When LiIn in Fd-3m is calculated with PBEsol, the unit cell volume is 311.3 Å³ and the number of formula units Z is 8.

We ran r2SCAN on ordered Zr0.5Ti0.5O2 in C2/m, no. 12 and found that its unit cell volume is 320.3 Å³ and its number of atoms in the cell is 24.